r²SCAN run on NiFeP2O8(10-11) slab in R3, outermost layer O (out of PO2), subsurface Ni, O and PO finished: work function = 7.30 eV
r2SCAN+rVV10 run on ZrAsS(111) slab in P4/nmm finished: surface energy = 0.68 J/m2
r²SCAN run on Al12Pd7Y2 in P-6 finished: interband ε2 (0.5 eV) = 80, interband ε2 (0.75 eV) = 49, interband ε2 (1 eV) = 40, interband ε2 (1.25 eV) = 27, interband ε2 (1.5 eV) = 20, interband ε2 (2 eV) = 18
r²SCAN run on Ta3Ba2KO10 in P4/mmm finished: hole mass (in the ab plane) = 1.5 m_e
Boltzmann equation in r2SCAN run on La2SrO4 in Fd-3m finished: share of the lattice thermal conductivity that is tunnelling between modes at 300 K by the Boltzmann equation in r2SCAN = 4.29 %, ratio of the best direction's lattice thermal conductivity to the worst's at 300 K by the Boltzmann equation in r2SCAN = 1.00, lattice thermal conductivity in its worst direction at 300 K by the Boltzmann equation in r2SCAN = 7.95 W/(m K), mean width of the phonons, as a share of their frequency, at 300 K by the Boltzmann equation in r2SCAN = 2.62 %, mean lattice thermal conductivity at 300 K by the Boltzmann equation in r2SCAN = 7.95 W/(m K)
HSE run on zinc blende MgO finished: electronic permittivity = 2.76, lowest optical vibration at Γ = 504 cm⁻¹, highest vibration at Γ, with the longitudinal shift = 719 cm⁻¹; vs experiment: MgO (Fm-3m): electronic permittivity = 3.01 (295 K, from oscillator fit to reflectance, infrared reflectance)
r²SCAN run on Pt3NiSc2 in Cmmm finished: field gradient Vzz (Sc) = -1.70 ×10²¹ V/m², field gradient's asymmetry (Sc) = 0.10, quadrupole coupling size (Sc) = 9.05 MHz, highest NQR line (Sc) = 1.94 MHz, field gradient Vzz (Ni) = -1.33 ×10²¹ V/m², field gradient's asymmetry (Ni) = 0.72
r2SCAN with HSE06 band edges run on SrSiO3 in Pm-3m, point defect La_Sr, defect formation energy minimized over growth conditions finished: formation energy with Fermi level at valence band top (charge +1) = -3.50 eV, formation energy with Fermi level at valence band top (charge 0) = 1.20 eV
r²SCAN run on YCr2Si2 in I4/mmm finished: permittivity at 633 nm (ε1) = 12, permittivity at 633 nm (ε2) = 28
r2SCAN+rVV10 run on HgSbAs(110) slab in I212121 finished: surface energy = 0.39 J/m2
HSE run on NiNdP in P63/mmc (remark: 4f levels left out) finished: calculated band gap = 0.00 eV
r²SCAN run on Mg2Hg2OF6 in Fd-3m finished: mean electron effective mass = 0.42 m_e